When a cubic GaP(110)/orthorhombic LiB₃O₅(100) heterostructure is calculated with r2SCAN+rVV10 with HSE06 band edges, the VBO (film relative to the substrate) is 4.27 eV and the CBO (film relative to the substrate) is -1.93 eV.